Formula & Symmetry & Case & Functional & Remark & Result & lab value \\
\hline
MgHg$_{2}$Te$_{3}$ & #36 & - & r²SCAN & - & ΔH$_{f}$ -0.5 eV per atom & - \\
thorium pyrophosphate & #29 & - & r²SCAN & - & total magnetic moment per atom 0.0 μ_B/atom & - \\
Sr2Pd2Si & Fdd2 & - & r²SCAN & metallic, and in good metals electrons carry most of the heat & bulk-to-shear modulus ratio 2.34; speed of sound (longitudinal) 3.97 km/s; transverse sound velocity 2.07 km/s; Debye sound velocity v$_{D}$ 2.32 km/s; Θ$_{D}$ 241 K; minimum lattice thermal conductivity 0.55 W/m·K & - \\
ZrCuSiP & P4/nmm & - & r²SCAN & - & plasma energy ħω_p along a 3.7 eV; plasma energy along the c axis 2.2 eV & - \\
RuAl(110) on Al2O3(01−12) (corundum structure) & - & - & r²SCAN+rVV10 with HSE06 band edges & - & Schottky barrier height for electrons 4.08 eV & - \\
Rb$_{2}$Np$_{2}$ZrS$_{6}$ & #12 & - & r²SCAN+rVV10 & - & effective DOS N$_{v}$ (T = 300 K) 3.5e+19 per cm³; spacing between the uppermost valence band and the next one of like spin 0.00 eV; absolute energy difference between the majority- and minority-spin VBMs 2.06 eV & - \\
rhombohedral lanthanum oxyfluoride & #166 & electrons as charge carriers & HSE06 + SOC & - & S at carrier concentration 1e+18 cm⁻³ and T = 600 K -713 μV K⁻¹; S at carrier concentration 1e+19 cm⁻³ and T = 600 K -514 μV K⁻¹; S at carrier concentration 1e+20 cm⁻³ and T = 600 K -316 μV K⁻¹; S at carrier concentration 1e+21 cm⁻³ and T = 600 K -121 μV K⁻¹ & - \\
K$_{2}$TiSi$_{6}$O$_{15}$ & #4 & - & r²SCAN & - & n(O 2p) per atom summed over filled states 5.2; occupied O 2p band center relative to the valence band maximum -2.80 eV & - \\
amorphous Zr88Si12 oxide & - & - & r²SCAN with HSE06's shift & a learned potential made the glass & calculated optical band gap (Tauc) 5.124 eV; refractive index (633 nm) 2.135 & - \\
Rh$_{2}$Ge & #225 & - & r²SCAN & - & total magnetic moment per atom 0.0 μ_B/atom & - \\
rubidium manganese trichloride & #221 & - & r²SCAN & - & lattice constant a 5.029 Å; crystallographic density D$_{x}$ 3.222 g/cm^3; ⟨d$_{NN}$⟩ 2.723 Å & a = 5.058 Å (cubic perovskite, high-pressure phase quenched to ambient conditions); RbMnCl3 (hexagonal, hexagonal BaTiO3 type, P63/mmc): density 3.1 g/cm³ (immersion) \\
La4Co2Pd & I-42d & - & r²SCAN & - & minimum lanthanum–cobalt bond distance d$_{min}$ 2.57 Å; minimum lanthanum–palladium bond distance d$_{min}$ 2.94 Å & - \\
TaAs & I41md & W substituting for As, 1 in 18 & HSE & - & energy of substitution 4.8 eV & - \\
MgZn$_{2}$S$_{2}$Se & #156 & - & GGA-PBEsol & - & lowest optical-branch frequency at the BZ center (negative for an imaginary mode) 53.00 cm-1; one-third of the trace of the high-frequency dielectric tensor 5.789; n$_{∞}$ (orientational average) 2.406 & - \\
(SiO$_{2}$)$_{0.38}$(TiO$_{2}$)$_{0.38}$(HfO$_{2}$)$_{0.24}$ glass & - & - & r²SCAN with HSE06's shift & a learned potential made the glass & calculated optical band gap (Tauc) 4.440 eV; refractive index (633 nm) 1.956 & - \\
MoCu$_{2}$B$_{4}$ & #71 & - & r²SCAN & - & atomic volume 9 Å³ per atom & - \\